Compound & Space group & Theory & Result \\
\hline
HfTe$_{6}$Cl$_{6}$ & Pbcm & derived from perturbation theory for the dielectric response (r2SCAN) & greatest of the three principal refractive indices 3.16; largest principal value of Z*(Hf) 6.40 e \\
Mo$_{2}$O$_{6}$·H$_{2}$O & R3 & derived from perturbation theory for the dielectric response (r2SCAN) & greatest of the three principal refractive indices 2.13; largest principal value of Z*(Mo) 10.00 e \\
AuSc$_{2}$GeTe$_{5}$ & P2/m & derived from perturbation theory for the dielectric response (r2SCAN) & greatest of the three principal refractive indices 4.13; ⟨Z*⟩(Ge) 4.43 e \\
InI & Cmcm & derived from perturbation theory for the dielectric response (r2SCAN) & greatest of the three principal refractive indices 3.16; ⟨Z*⟩(In) 2.61 e \\
CsTlTe$_{2}$ & I-4m2 & derived from perturbation theory for the dielectric response (r2SCAN) & greatest of the three principal refractive indices 2.91; ⟨Z*⟩(Tl) 3.07 e \\
Tl$_{2}$TeBr$_{6}$ & P4/mnc & derived from perturbation theory for the dielectric response (r2SCAN) & greatest of the three principal refractive indices 2.27; ⟨Z*⟩(Tl) 1.94 e \\
Bi$_{3}$Te$_{2}$Cl$_{10}$ & P-1 & derived from perturbation theory for the dielectric response (r2SCAN) & greatest of the three principal refractive indices 2.23; ⟨Z*⟩(Bi) 4.53 e \\